{"formula": "ZnAlSbTe", "sg": "#160", "xc": "Boltzmann equation in r²SCAN", "ratio of maximum to minimum directional lattice thermal conductivity at 300 K from the Boltzmann transport equation with the r2SCAN functional": 1.12, "r2SCAN BTE phonon thermal conductivity κ_ph in the direction of poorest heat conduction at 300 K [W/(m K)]": 14.38, "mean relative phonon linewidth at 300 K (r2SCAN) [%]": 0.7, "average κ_L at 300 K (BTE, r2SCAN) [W/(m K)]": 15.53}
{"formula": "Zr3AuS", "sg": "#63", "xc": "Boltzmann equation in r²SCAN", "remark": "without scattering by electrons; metallic, and in good metals electrons carry most of the heat; the lattice part leaves out scattering by electrons, so may be too high", "ratio of maximum to minimum directional lattice thermal conductivity at 300 K from the Boltzmann transport equation with the r2SCAN functional": 1.85, "r2SCAN BTE phonon thermal conductivity κ_ph in the direction of poorest heat conduction at 300 K [W/(m K)]": 1.92, "mean phonon thermal conductivity at 300 K calculated with the r2SCAN functional [W/(m K)]": 2.8}
{"formula": "Cu2CdSnTe2Se2", "sg": "#42", "xc": "Boltzmann equation in r²SCAN+rVV10", "remark": "without scattering by electrons", "ratio of maximum to minimum directional lattice thermal conductivity at 300 K from the Boltzmann transport equation with the r2SCAN functional": 1.29, "r2SCAN BTE phonon thermal conductivity κ_ph in the direction of poorest heat conduction at 300 K [W/(m K)]": 3.46, "isotropically averaged lattice contribution to the thermal conductivity at 300 K (vdW-corrected r2SCAN) [W/(m K)]": 4.02}
{"formula": "ordered AlSb0.125As0.875", "sg": "#216", "xc": "Boltzmann equation in r²SCAN", "ratio of maximum to minimum directional lattice thermal conductivity at 300 K from the Boltzmann transport equation with the r2SCAN functional": 1.00, "r2SCAN BTE phonon thermal conductivity κ_ph in the direction of poorest heat conduction at 300 K [W/(m K)]": 57.19, "r2SCAN BTE mode-averaged phonon linewidth normalized by frequency at 300 K [%]": 0.30, "average κ_L at 300 K (BTE, r2SCAN) [W/(m K)]": 57.19, "isotropically averaged lattice contribution to the thermal conductivity for a crystallite size of 20 nm at 300 K (DFT, r2SCAN) [W/(m K)]": 6.27}